Computed values

TiAgAl2 [P-6m2] was studied in PBEsol, where its cell volume equals 64.27 Å³ and its number of atoms in the cell equals 4. tetragonal BaBiS2F [P4/nmm, #129] was studied in PBEsol, where its cell volume equals 240.6 Å³, its number of formula units Z equals 2 and its volume per atom equals 24.06 Å³. Within r2SCAN, hexagonal Y2Co2I [P63/mmc, #194] is found to have a cell volume (Z = 2) of 234.2 Å³. Within vdW-DF2, monoclinic Ti6C3N2 [C2/m, #12] is found to have a cell volume (22 atoms) of 251.4 Å³. cubic Cs2LiInCl6 [Fm-3m, #225] was studied in vdW-DF-C09, where its cell volume (40 atoms) equals 1073 Å³. Within r2SCAN, tetragonal ScW [P4/nmm, #129] is found to have a cell volume (Z = 16) of 650.2 Å³. SrAl2Ge2 [P-3m1] was studied in r²SCAN+rVV10, where its cell volume (5 atoms) equals 114.5 Å³. Na7LiSe4 [P-43m] was studied in PBEsol, where its cell volume equals 299.6 Å³ and its number of formula units Z equals 1. Within r2SCAN, hexagonal WO3 [P63/m, #176] is found to have a cell volume of 369.8 Å³ and a number of formula units Z of 6. Within r2SCAN, triclinic Cs3KH4O4 [P1, #1] is found to have a cell volume (12 atoms) of 211.5 Å³ and a volume per atom of 17.63 Å³. Within PBE0, X2-type Dy2SiO5 is found to have a cell volume (64 atoms) of 858.9 Å³. SrPbHfTiO6 [I-4] was studied in PBEsol, where its cell volume (Z = 2) equals 254.5 Å³. hexagonal Sc3AgGa5 [P-62m, #189] was studied in PBEsol, where its cell volume (Z = 1) equals 156.7 Å³ and its volume per atom equals 17.42 Å³. Within r2SCAN, orthorhombic InAl3AsSb3 [Amm2, #38] is found to have a cell volume (16 atoms) of 465.6 Å³ and a volume per atom of 29.10 Å³. Within r2SCAN, cubic HfZr3O [Pm-3m, #221] is found to have a cell volume of 93.25 Å³ and a number of atoms in the cell of 5. tetragonal SrRuRhAs2 [I-4m2, #119] was studied in vdW-DF2, where its cell volume (10 atoms) equals 220.7 Å³. orthorhombic GaAlAsSb [I212121, #24] was studied in r2SCAN, where its cell volume equals 413.4 Å³ and its number of formula units Z equals 4. ZrTi3N2 [Imma] was studied in MS-PBEl, where its cell volume equals 321.5 Å³ and its number of atoms in the cell equals 24. Within r2SCAN, tetragonal Ta4CoSi [I422, #97] is found to have a cell volume of 188.4 Å³, a number of formula units Z of 2 and a volume per atom of 15.70 Å³. cubic K2TiPoO6 [Fm-3m, #225] was studied in PET-MAD-S 1.6 (machine-learned potential), where its cell volume equals 517.4 Å³, its number of atoms in the cell equals 40 and its volume per atom equals 12.93 Å³. rhombohedral MoSeS [R3m, #160] was studied in r²SCAN+D4, where its cell volume (hexagonal axes) equals 704.5 Å³, its number of atoms in the cell equals 36 and its volume per atom equals 19.57 Å³. orthorhombic Yb2ZnS4 [Pnma, #62] was studied in r2SCAN, where its cell volume (Z = 4) equals 650.2 Å³. cubic NbCo7 [Fm-3m, #225] was studied in PBEsol, where its cell volume equals 357.3 Å³ and its number of formula units Z equals 4. tetragonal In2GaPAs2 [I-4m2, #119] was studied in PET-OMat-S+D3(BJ) (machine-learned potential), where its cell volume equals 307.9 Å³ and its number of atoms in the cell equals 12. Within rigid-ion Morse (force field), spinel Ni2GeO4 is found to have a cell volume of 567.5 Å³ and a number of atoms in the cell of 56. PdSbTe [P213] was studied in r2SCAN, where its cell volume equals 288.7 Å³, its number of formula units Z equals 4 and its volume per atom equals 24.06 Å³. Within r2SCAN, Rh3Pt4 [Fmmm] is found to have a cell volume (Z = 4) of 409.4 Å³. Within r²SCAN+SOC, hexagonal Y2S [P63mc, #186] is found to have a cell volume (Z = 2) of 156.9 Å³ and a volume per atom of 26.15 Å³. rhombohedral CaSnCl6 [R-3, #148] was studied in LDA, where its cell volume (hexagonal axes, Z = 3) equals 575.9 Å³. Within LDA, orthorhombic In2GaNAs2 [Imm2, #44] is found to have a cell volume (12 atoms) of 251.5 Å³ and a volume per atom of 20.96 Å³. tetragonal TaAg6Sb [P4/mmm, #123] was studied in HSE06 (remark: doubtful: it relaxed to a cell whose proportions differ from the given one's by over 8%), where its cell volume equals 147.7 Å³, its number of formula units Z equals 1 and its volume per atom equals 18.46 Å³. Ba4PtHg3 [Im-3m] was studied in r²SCAN+rVV10, where its cell volume (Z = 2) equals 522.4 Å³.